DFT results

crystal	space group	functional	remark	result
AlRuMn	P3m1	r²SCAN	-	magnetic moment 0.17 μB per formula unit
Al2Mg2BaN4	C2/m	r²SCAN	-	total magnetic moment 0.00 μB per formula unit
Sn2FeNbO6	Pmm2	rev-vdW-DF2	another spin order may be lower	magnetic moment per formula unit 5.0 μB
Zn6Cu5S9	P3m1	r²SCAN	-	total magnetic moment 0.00 μB per formula unit
FeLuBa2O6	Fm-3m	HSE06	not the ground state	total magnetic moment per formula unit 3.0 μB
Fe2TlNaS4	C2	PBEsol	doubtful: a reported test of magnetic order or of stability may not show what is said of it	total magnetic moment per formula unit 0.00 μB
melilite-type Nd2Be2SiO7	-	PBEsol+U	other calculations of this phase find no net moment	net moment per formula unit 6.0 μB
Ba2BiCdO6	I4/m	r²SCAN	-	total magnetic moment per formula unit 0.00 μB
HoHBr2	P63/mmc	HSE06+D3	4f moments left out	total magnetic moment 0.00 μB per formula unit
ScFeF8	Fm-3m	r²SCAN+U	-	net magnetic moment 7.0 μB per formula unit
Ni2La2LiN3	Immm	r²SCAN	-	magnetic moment per formula unit 0.00 μB
RuFe4Ta	F-43m	r²SCAN	-	net moment m per formula unit 11.00 Bohr magnetons
BPO4	P21/c	r²SCAN+rVV10	-	net moment per formula unit 0.00 μB
Mn2TiS4	Cm	r²SCAN	-	magnetic moment per formula unit 0.00 μB
CoMgPt2O4	P2/m	r²SCAN	another spin order may be lower	magnetic moment per formula unit 0.66 μB
AgCuMnF6	P42nm	PBE+U	-	net moment 3.00 μB/formula unit
Rh2Nb2B3	P-3	r²SCAN	-	magnetic moment per formula unit 0.00 μB
Ni8Hf	I4/mmm	HISS	-	magnetic moment 4.22 μB/formula unit
Ru3Si	I4/mmm	r²SCAN	-	net magnetic moment 0.00 μB/formula unit
NiPtSn2	P-3m1	r²SCAN	-	total spin moment 0.00 μB/formula unit
Ca6PuO8	Fm-3m	r²SCAN+U	-	net moment 4.00 μB/formula unit
Co2NaF6	P1	r²SCAN+U	-	magnetic moment 1.00 μB per formula unit
CuPt2Zr	Pmmn	r²SCAN	-	magnetic moment 0.00 μB/formula unit
Bi3In3Hf12Cs	P-3m1	r²SCAN+rVV10	-	total spin moment 0.00 μB per formula unit